| Crystal | Method | Remark | Result | experiment |
|---|---|---|---|---|
| cubic BaSnO3 (110)/cubic CdS (110) | r2SCAN+rVV10 | - | W_sep 1.32 J/m^2; shortest distance across the interface 2.45 Å; interfacial dipole -0.577 eV | - |
| cubic GaSb (110)/half-Heusler YNiSb (110), lattice match 2 | r2SCAN+rVV10 | - | W_sep 1.49 J/m^2; shortest distance across the interface 2.37 Å; interfacial dipole 0.803 eV | - |
| rhombohedral ZnPdF6 (0001)/trigonal MgBr2 (0001) | r2SCAN+rVV10 | - | W_sep 0.21 J/m^2; shortest distance across the interface 3.09 Å; interfacial dipole 0.58 eV | - |
| rhombohedral RbTbSe2 (10-11)/cubic Si (100) | r2SCAN+rVV10 | - | W_sep 0.90 J/m^2; shortest distance across the interface 2.30 Å; interfacial dipole -1.87 eV | - |
| cubic TiN (100)/AlB2-type YSi2 (11-20), lattice match 2 | r2SCAN+rVV10 | - | W_sep 1.01 J/m^2; shortest distance across the interface 2.55 Å; ΔΦ (TiN relative to YSi2) -1.03 eV | - |
| P-3m1 HfTe2(0001) on P43212 ZnP2(001) | r2SCAN+rVV10 | this method failed a lab check: work of separation | W_sep 0.320 J/m^2 | - |
| hexagonal Cd (0001)/eulytite-type Bi4Ge3O12 (100) | r2SCAN+rVV10 | this method failed a lab check: work of separation | W_sep 0.81 J/m^2 | - |
| monoclinic HfS3 (001)/chalcopyrite CuBS2 (101) | r2SCAN+rVV10 | - | W_sep 0.534 J/m^2; shortest distance across the interface 2.24 Å; interfacial dipole -0.239 eV | - |
| Fm-3m NdTe(100) on P-43m Cu3VS4(110) | r2SCAN+rVV10 | this method failed a lab check: work of separation | W_sep 1.05 J/m^2 | - |
| Mo (110)/Nb2C (01−12) (anti-CdI2 structure) | r2SCAN+rVV10 | - | W_sep 4.05 J/m^2; min(W_sep, 2γ_metal) 4.05 J/m^2; contact angle θ 78.4 deg; interface spacing 1.93 Å | - |
| MAX-phase Ti2AlN (0001)/tetragonal CuBSe2 (110) | r2SCAN+rVV10 | this method failed a lab check: work of separation | W_sep 2.89 J/m^2 | - |
| P-31m Ta2N(0001) on Fd-3m LuIr2(111) | r2SCAN+rVV10 | - | W_sep 6.09 J/m^2; shortest distance across the interface 2.61 Å; ΔΦ (Ta2N relative to LuIr2) -0.56 eV | - |
| hexagonal Ta2GaC (0001)/cubic BaTe (100) | r2SCAN+rVV10 | this method failed a lab check: work of separation | W_sep 1.38 J/m^2 | - |
| I41/amd LuVO4(110) on 4H SiC(10-10) | r2SCAN+rVV10 | - | W_sep 2.03 J/m^2; shortest distance across the interface 1.64 Å; interfacial dipole -0.214 eV | - |
| monoclinic NbTe2 (20-1)/GaSe (0001) [P6_3/mmc] | r2SCAN+rVV10 | this method failed a lab check: work of separation | W_sep 0.30 J/m^2 | - |
| antifluorite Na2O (111)/tetragonal CuGaSe2 (101), lattice match 2 | r2SCAN+rVV10 | - | W_sep 0.576 J/m^2; shortest distance across the interface 1.84 Å; interfacial dipole -1.96 eV | - |
| Al3Sc (111)/LaOBr (001) (matlockite structure) | r2SCAN+rVV10 | this method failed a lab check: a work of adhesion's change between two substrates | W_sep 0.28 J/m^2; min(W_sep, 2γ_metal) 0.28 J/m^2; contact angle θ 144 deg | - |
| tetragonal InPS4 (100)/grossite CaAl4O7 (100) | r2SCAN+rVV10 | - | W_sep 0.604 J/m^2; shortest distance across the interface 2.11 Å; interfacial dipole 1.20 eV | - |
| Ir (111)/TiSi-terminated Ti5Si3 (0001) (Mn5Si3 structure) | r2SCAN+rVV10 | this method failed its lab check | W_sep 5.43 J/m^2; min(W_sep, 2γ_metal) 5.43 J/m^2 | - |
| zinc-blende BeTe (110)/tetragonal Ba2ZrO4 (001) | r2SCAN+rVV10 | - | W_sep 0.713 J/m^2; shortest distance across the interface 1.46 Å; interfacial dipole 2.67 eV | - |
| cubic SrTiO3 (110)/trirutile Bi2MgO6 (110) | r2SCAN+rVV10 | - | W_sep 1.56 J/m^2; shortest distance across the interface 1.90 Å; interfacial dipole -1.47 eV | - |
| Al (111)/Al2O3 (11−20) (corundum structure) | r2SCAN+rVV10 | this method failed a lab check: a work of adhesion's change between two substrates | W_sep 1.07 J/m^2; min(W_sep, 2γ_metal) 1.07 J/m^2; contact angle θ 87.7 deg | Al on Al2O3: work of adhesion 0.95 J/m² (liquid metal, at metal's melting point) |
| cubic CdTe (110)/trigonal ZrSe2 (0001) | r2SCAN+rVV10 | - | W_sep 0.196 J/m^2; shortest distance across the interface 3.56 Å; interfacial dipole -0.101 eV | - |
| cubic AcH2 (110)/orthorhombic Zn2SnO4 (010) [spinel (110)] | r2SCAN+rVV10 | this method failed a lab check: work of separation | W_sep 3.23 J/m^2 | - |
| cubic Ir (100)/cubic BaZrO3 (100), lattice match 2 | r2SCAN+rVV10 | this method failed a lab check: work of separation | W_sep 1.91 J/m^2 | - |
| hexagonal V2AlC (0001)/cubic LuS (100) | r2SCAN+rVV10 | - | W_sep 2.53 J/m^2; shortest distance across the interface 2.44 Å; ΔΦ (V2AlC relative to LuS) 2.45 eV | - |
| Fm-3m NaBr(100) on Pnma Sb2S3(100) | r2SCAN+rVV10 | - | W_sep 0.191 J/m^2; shortest distance across the interface 3.18 Å; interfacial dipole 0.0838 eV | - |
| Pnnm CrB4(001) on Pc Ag2ZnSiO4(010) | r2SCAN+rVV10 | this method failed a lab check: work of separation | W_sep 2.40 J/m^2 | - |
| L12 HfIr3 (100)/cubic YN (100) | r2SCAN+rVV10 | this method failed a lab check: work of separation | W_sep 2.41 J/m^2 | - |
| orthorhombic Nb5B6 (010)/fcc Cu (110), lattice match 2 | r2SCAN+rVV10 | - | W_sep 3.85 J/m^2; shortest distance across the interface 2.12 Å; ΔΦ (Nb5B6 relative to Cu) -0.693 eV | - |
| Ir(111) on Ti-ended Ti2AlC(0001) (211 MAX structure) | r2SCAN+rVV10 | this method failed its lab check | W_sep 6.28 J/m^2; min(W_sep, 2γ_metal) 5.81 J/m^2; contact angle θ 0 deg | - |
| monoclinic Pt6Si5 (001)/tetragonal TiAlN2 (001) [rock salt (100)] | r2SCAN+rVV10 | - | W_sep 2.73 J/m^2; shortest distance across the interface 2.44 Å; ΔΦ (Pt6Si5 relative to TiAlN2) 3.47 eV | - |